Task: estimate the r2SCAN+rVV10 result for Pmc21 ScAlN2(100) [wurtzite (11-20)] on R-3m Ca2AsI(10-14).
Answer: work of separation 0.95 J/m2, shortest interfacial contact distance 2.39 angstrom and dipole-induced potential shift at the interface 0.45 eV

Task: estimate the DFT (PBEsol) result for Al6As5Sb [P3m1].
Answer: lowest Γ-point phonon frequency excluding acoustic modes (imaginary reported as negative) 37.53 cm⁻¹

Task: estimate the DFT (r2SCAN) result for RbIF6 [R-3].
Answer: mean Rb Bader volume 25.8 Å^3, mean I Bader volume 11.8 Å^3 and mean F Bader volume 16.2 Å^3

Q: What does r2SCAN+rVV10 give for GaBr2 [Pnna]?
A: The highest lattice vibrational frequency is 294 cm⁻¹, the frequency of the highest longitudinal optical (LO) mode at the Γ point is 294 cm⁻¹, the DOS-weighted average phonon frequency ωav is 107 cm⁻¹, the equivalent Debye temperature for the first phonon frequency moment is 205 K, the maximum phonon gap is 83 cm⁻¹ and the E_ZPE is 19.9 meV atom⁻¹.

Q: What does DFT (r2SCAN) give for CuGa4 [Cmmm]?
A: The distance between the nearest copper and gallium atoms is 2.54 angstrom.

Task: estimate the r2SCAN+rVV10 result for BaSr2S3 [Immm].
Answer: bulk modulus divided by modulus of rigidity 1.61, vl 4.91 km/s, transverse speed of sound 2.86 km/s, mean sound velocity vm 3.18 km/s, Debye temperature 307 K and glass limit of κ_lat 0.63 W/m-K

Task: estimate the r2SCAN+rVV10 result for La6AlSe5 [C2/m].
Answer: stiffness matrix element C44 56.1 GPa, stiffness matrix element C55 56.0 GPa, stiffness matrix element C66 38.3 GPa, stiffness matrix element C15 -25.0 GPa, stiffness matrix element C25 24.4 GPa and stiffness matrix element C35 0.3 GPa

Q: What does hybrid DFT (HSE06) give for YMnCrO6 [P-31c]?
A: The computed smallest direct gap is 1.90 eV.

Task: estimate the optB88-vdW result for La4Pt [I4/m].
Answer: mean density of states in a window of roughly ±0.4 eV centred on EF 1.415 states/eV per atom

Q: What does DFT (r2SCAN) give for a (10-11)-oriented Sr9In3O2 surface [P-3m1] (top layer Sr, then SrIn3)?
A: The vacuum work function is 2.73 eV.

Q: What does DFT (r2SCAN) give for CsZn4(BO3)(PO4)2 [P21/m]?
A: The P 3p PDOS per atom integrated over occupied states is 1.0, the centroid of the occupied P 3p PDOS (E_VBM = 0) is -5.10 eV, the O 2p PDOS per atom integrated over occupied states is 5.2 and the centroid of the occupied O 2p PDOS (E_VBM = 0) is -2.96 eV.

Q: What does r2SCAN + spin-orbit coupling give for Ba2Sb2S5 [Ima2]?
A: The magnitude of the valence-band spin splitting is 49 meV, the α (VB spin splitting) is 1.0 eV Å, the conduction-band spin splitting Δc is 130 meV and the conduction-band spin-splitting coefficient α is 1.6 eV Å.